a-InSiOx (In:Si = 93:7) by r2SCAN+rVV10 (remark: a learned potential made the glass) → phonon entropy at 300 K 2.63 k_B per atom, ZPE 63.4 meV/atom
amorphous Ti–Al–B alloy (69 at.% Ti, 25 at.% Al and 6 at.% B) by r2SCAN (remark: a learned potential made the glass; some cells are partly ordered) → phonon entropy at 300 K 3.21 k_B per atom, ZPE 43.1 meV/atom
a-Si₀.₆₅Na₀.₃₅Ox by r2SCAN+rVV10 (remark: a learned potential made the glass) → phonon entropy at 300 K 2.09 k_B per atom, ZPE 91.4 meV/atom
amorphous La53Ta27Al15Hf5 oxide by r2SCAN+rVV10 (remark: a learned potential made the glass) → phonon entropy at 300 K 2.72 k_B per atom, ZPE 63.3 meV/atom